LDA predicts that Si8 Ta1 Ti2 Zr1 in Pmm2, #25 has a unit-cell volume of 172.6 Å³ and a number of atoms in the cell of 12.
PET-OMAD-S (machine-learned potential) predicts that S3 Sc2 in R-3c, #167 has a unit-cell volume (hexagonal axes, Z = 6) of 616.9 Å³.
r2SCAN predicts that Cu2 Gd2 Sn1 in P4/mbm, #127 has a unit-cell volume of 214.7 Å³ and a number of formula units Z of 2.
vdW-DF2 gives Ta2WNbP4 in P-6m2 a unit-cell volume (8 atoms) of 133.8 Å³.
r2SCAN gives NiPd2Te4 in C2/m a unit-cell volume of 311.4 Å³ and a number of atoms in the cell of 14.
r2SCAN+rVV10 gives Bi1 Sb1 in R3m, #160 a unit-cell volume (hexagonal axes) of 199.1 Å³ and a number of formula units Z of 3.
HSE06+D3 predicts that C12H10Br2ZnN2O4 in P-1, #2 has a unit-cell volume of 348.5 Å³ and a number of formula units Z of 1.
r2SCAN predicts that Br1 Eu1 O4 Sb2 in P4/mmm, #123 has a unit-cell volume of 133.2 Å³ and a number of atoms in the cell of 8.